{"compound": "Cu2Al3", "space_group": "P-3m1", "method": "GGA-PBEsol", "remark": "without LO-TO splitting", "highest optical phonon frequency at Γ [cm⁻¹]": 355}
{"compound": "TiRuIrAl", "space_group": "F-43m", "method": "r²SCAN", "remark": "without LO-TO splitting", "highest optical phonon frequency at Γ [cm⁻¹]": 329}